Calculated properties

r2SCAN+U+rVV10 gives Cs2FeI4 (P21/m) a ΔE_hull of 0.0 meV atom⁻¹, a ρ of 4.32 g/cm^3 and a formation energy E_f calculated with spin–orbit coupling (SOC) of -1.220 eV per atom.